Computed values

We ran GGA-PBEsol on Zn$_3$Ir$_2$NiLa$_3$ (P$\bar{6}$2m) and found that its cell volume is 178.2 Å³, its number of atoms in the cell is 9 and its volume per atom is 19.80 Å³.

We ran MACE-MPA-0 (machine-learned potential) on BeZn4S3Se2 (R3m) and found that its cell volume (hexagonal axes) is 613.7 Å³ and its number of formula units Z is 3.

We ran SevenNet-l3i5 (machine-learned potential) on GaInO$_3$ (R$\bar{3}$) and found that its cell volume (hexagonal axes, 30 atoms) is 348.2 Å³.

When Pt$_2$Ta (Cmcm) is calculated with r²SCAN, the cell volume is 193.4 Å³ and the number of atoms in the cell is 12.

We ran PET-OMAD-S (machine-learned potential) on Al$_4$As$_3$Sb (I$\bar{4}$2m) and found that its cell volume is 389.4 Å³, its number of atoms in the cell is 16 and its volume per atom is 24.34 Å³.

We ran GGA-PBEsol on LaTaO4 (Pmn21) and found that its cell volume is 288.2 Å³ and its number of atoms in the cell is 12.

When Ga$_4$Pt (P4/mmm) is calculated with r²SCAN, the cell volume is 95.05 Å³ and the number of formula units Z is 1.

When TaTe (Pnma) is calculated with r²SCAN, the cell volume (Z = 4) is 176.4 Å³.

When Ni$_5$P$_4$O$_{16}$ (P$\bar{1}$) is calculated with r2SCAN+U, the cell volume is 286.0 Å³, the number of atoms in the cell is 25 and the volume per atom is 11.44 Å³.

We ran r²SCAN on ReTl$_2$Cl$_6$ (Fm$\bar{3}$m) (remark: not the ground state) and found that its cell volume (36 atoms) is 969.3 Å³.

We ran r2SCAN+rVV10 on ReNa$_2$Br$_6$ (R$\bar{3}$) and found that its cell volume (hexagonal axes) is 765.2 Å³ and its number of formula units Z is 3.

We ran PET-OMat-S (machine-learned potential) on Ti3Zn2Si (P4/mmm) and found that its cell volume (6 atoms) is 90.79 Å³ and its volume per atom is 15.13 Å³.

When In$_6$S$_7$ (P2$_1$/m) is calculated with GGA-PBEsol, the cell volume (Z = 2) is 586.8 Å³.

We ran SCAN+rVV10 on Mg2NiAg (P4/mmm) and found that its cell volume (4 atoms) is 61.46 Å³.

When BiAu$_2$Ca$_5$ (I4/mcm) is calculated with r²SCAN, the cell volume (32 atoms) is 945.3 Å³ and the volume per atom is 29.54 Å³.

We ran r²SCAN on ZnAgPO$_4$ (I$\bar{4}$) and found that its cell volume (14 atoms) is 198.5 Å³.

We ran MS0 on Zr$_2$Y$_2$S$_7$ (Fd$\bar{3}$m) and found that its cell volume is 2088 Å³, its number of formula units Z is 8 and its volume per atom is 23.73 Å³.

When VW2Mo2 (I4/mmm) is calculated with r²SCAN, the cell volume is 152.4 Å³, the number of atoms in the cell is 10 and the volume per atom is 15.24 Å³.

We ran r²SCAN on NiCs$_2$O$_2$ (I4/mmm) and found that its cell volume (10 atoms) is 262.7 Å³ and its volume per atom is 26.27 Å³.

We ran GGA-PBEsol on NbSi$_2$CGe$_2$ (P3m1) and found that its cell volume (Z = 1) is 92.47 Å³.

We ran GGA-PBEsol on CuBiO$_2$ (P6$_3$/mmc) and found that its cell volume (Z = 2) is 136.7 Å³.

We ran r2SCAN+D4 on Ba3In2As3P (C2) and found that its cell volume is 1141 Å³ and its number of atoms in the cell is 36.

We ran r2SCAN+rVV10 on Rb$_4$OBr$_2$ (I4/mmm) and found that its cell volume (14 atoms) is 494.9 Å³.

We ran GGA-PBEsol on CrFeIr2 (I-4m2) (remark: doubtful) and found that its cell volume is 100.3 Å³, its number of formula units Z is 2 and its volume per atom is 12.53 Å³.

When Ga$_3$Cu$_2$Pd (Pmc2$_1$) is calculated with r²SCAN, the cell volume is 170.3 Å³ and the number of atoms in the cell is 12.

We ran r2SCAN+rVV10 on BaCsP (P6$_3$/mmc) and found that its cell volume is 202.9 Å³ and its number of formula units Z is 2.

We ran PBE+D3(BJ) on AuIn (P4/mmm) and found that its cell volume (2 atoms) is 40.72 Å³.

We ran r²SCAN on CsPd2As2 (P4/mmm) and found that its cell volume is 129.5 Å³ and its number of atoms in the cell is 5.

When ZnCdSi$_2$Bi$_4$ (I$\bar{4}$) is calculated with GGA-PBEsol, the cell volume is 505.3 Å³ and the number of formula units Z is 2.

We ran vdW-DF2 on GaIn$_3$As$_4$ (P$\bar{4}$m2) and found that its cell volume is 246.7 Å³, its number of formula units Z is 1 and its volume per atom is 30.83 Å³.

When greenockite (CdS) is calculated with DFT-LDA, the cell volume (Z = 2) is 96.25 Å³.

When Rh$_2$WMg (P4/mmm) is calculated with r2SCAN+SOC, the cell volume is 59.09 Å³ and the number of atoms in the cell is 4.